First-principles data

Task: estimate the r2SCAN, of the electrons alone, at long wavelengths result for TlAsSe2 (space group R-3m).
Answer: Δn 0.010 and refractive index n 4.890

Task: estimate the r2SCAN, of the electrons alone result for Li4SeBr2 (space group R3m).
Answer: Δn 0.025 and refractive index n 1.780

Task: estimate the r2SCAN, of the electrons alone, at long wavelengths result for AgGa2O4H (space group R-3m).
Answer: Δn 0.082 and refractive index n 2.146

Q: What does HSE06, of the electrons alone, at long wavelengths give for LiYMgAs2 (space group P3m1)?
A: The Δn is 0.079 and the refractive index n is 3.050.

Q: What does r2SCAN, of the electrons alone, at long wavelengths give for LiAgAs2Te4 (space group C2/m)?
A: The Δn is 1.182 and the refractive index n is 4.780.

Q: What does r2SCAN, of the electrons alone give for the potassium lutetium sulfide KLuS2 (space group R-3m)?
A: The Δn is 0.257 and the refractive index n is 2.138.

Task: estimate the r2SCAN, of the electrons alone, at long wavelengths result for La2AsO4(N3) (space group C2/m).
Answer: Δn 0.175 and refractive index n 1.880

Q: What does r2SCAN, of the electrons alone, at long wavelengths give for KSbP2Se6 (space group P2_1)?
A: The Δn is 0.107 and the refractive index n is 2.598.